Calculated properties

Compound  Space group  System  Theory  Remark  Result
Sn3Ge5Si4  No. 8  neutral silicon vacancy (VSi) (next to 3 Ge and 1 Si), 36-atom host supercell, chemical potentials taken from the elemental phases  r2SCAN  doubtful  E_f 1.29 eV
BaCaCo2O8  No. 5  same cell size and shape as BaCaIr2O8  HSE06  -  net spin moment 0.17 μB per atom